hexagonal scandium molybdenum nitride ScMo₂N₄ (space group No. 194) by r²SCAN => unit-cell volume (Z = 2) 140.6 Å³, volume per atom 10.04 Å³
monoclinic Bi2 S2 Sb2 Se3 Te1 (space group No. 8) by PET-OMat-S+D3(BJ) (machine-learned potential) => volume of the conventional unit cell 549.3 Å³, number of atoms in the cell 20, volume per atom 27.46 Å³
monoclinic Y₃Zn₄In₂ intermetallic (space group No. 12) by r²SCAN => unit cell volume (Z = 2) 391.0 Å³
orthorhombic As1 F1 O4 Sn1 (space group No. 62) by r²SCAN => cell volume (Z = 4) 389.5 Å³
trigonal Mo3 Nb1 S5 Se3 (space group No. 156) by rev-vdW-DF2 => volume of the conventional unit cell (Z = 1) 229.6 Å³
monoclinic lanthanum silver aluminum silicide La₂AgAl₂Si (space group No. 12) by r²SCAN => volume of the conventional unit cell (12 atoms) 259.9 Å³, volume per atom 21.66 Å³
CaIn2Te4 (space group P4/nbm) by r2SCAN+rVV10 => unit cell volume 472.1 Å³, number of formula units Z 2
tetragonal zirconium nitride Zr₂N (space group No. 136) by r²SCAN => unit cell volume (6 atoms) 96.84 Å³
MgZr2In (space group P4/mmm) by PET-OMAD-S (machine-learned potential) => cell volume (Z = 1) 84.08 Å³
V4Se4BrCl3 (space group Cm) by r2SCAN+D3(BJ) => volume of the unit cell 525.0 Å³, number of formula units Z 2
LuNbO4 (space group P2/c) by r²SCAN => volume of the conventional unit cell (12 atoms) 141.4 Å³
monoclinic In1 Sb1 Se1 Te2 (space group No. 12) by PET-MAD-S 1.6+D3(BJ) (machine-learned potential) => cell volume V (Z = 4) 597.2 Å³